Calculated properties

Compound & Space group & Functional & Remark & Result \\
\hline
orthorhombic LaMg$_3$P$_3$ & Pnma, orthorhombic & r2SCAN+rVV10 & - & unit cell volume 618.2 Å³; number of atoms in the cell 28 \\
tetragonal As$_2$SeSn$_4$ & P4/nmm, tetragonal & r2SCAN+rVV10 & - & unit cell volume 355.2 Å³; number of formula units Z 2; volume per atom 25.37 Å³ \\
trigonal GaIn$_3$SSe$_3$ & P3m1, trigonal & DFT (LDA) & - & conventional cell volume 209.3 Å³; number of formula units Z 1 \\
Ir7Ga & Fm-3m & GFN1-xTB (tight binding) & - & unit-cell volume (32 atoms) 464.4 Å³ \\
tetragonal FeSi$_2$ (iron disilicide) & P4/mmm, tetragonal & hybrid DFT (HSE06) & - & volume of the unit cell (Z = 1) 36.02 Å³ \\
RbKBa3Sr3 & Pm & DFT (PBEsol) & - & unit cell volume (8 atoms) 479.8 Å³; volume per atom 59.98 Å³ \\
Rh2AgIn3 & P4/mmm & MS2 & - & unit cell volume (6 atoms) 103.9 Å³; volume per atom 17.31 Å³ \\
trigonal Ca$_3$Bi$_2$ (calcium bismuthide) & P$\bar{3}$m1, trigonal & DFT (PBE) & doubtful: it relaxed to a cell whose proportions differ from the given one's by over 8% & cell volume (Z = 1) 180.3 Å³ \\
orthorhombic Ga$_2$N$_3$Si & Pnnm, orthorhombic & DFT (r2SCAN) & - & volume of the unit cell 276.7 Å³; number of formula units Z 4 \\
rhombohedral MoNbS$_4$ & R3m, rhombohedral & rev-vdW-DF2 & - & volume of the conventional unit cell (hexagonal axes, 18 atoms) 329.1 Å³; volume per atom 18.29 Å³ \\
orthorhombic N$_4$ScTi$_3$ & Cmmm, orthorhombic & rVV10 & - & volume of the conventional unit cell (Z = 2) 162.5 Å³ \\
orthorhombic Al$_2$AsP & Pmc2$_1$, orthorhombic & GFN1-xTB (tight binding) & - & cell volume V 171.5 Å³; number of formula units Z 2 \\
rhombohedral Ga$_2$InSb$_3$ & R3, rhombohedral & MACE-MPA-0 (machine-learned potential) & - & unit-cell volume (hexagonal axes) 1144 Å³; number of formula units Z 6 \\
SnGeS2 & P4/mmm & DFT (LDA) & - & volume of the conventional unit cell 83.63 Å³; number of formula units Z 1 \\
orthorhombic Ag$_3$Ba & Pnma, orthorhombic & DFT (r2SCAN) & - & volume of the unit cell 407.2 Å³; number of atoms in the cell 16 \\
orthorhombic CsRbS$_4$Sm$_2$ & Pmma, orthorhombic & DFT (r2SCAN) & - & unit-cell volume 474.4 Å³; number of formula units Z 2; volume per atom 29.65 Å³ \\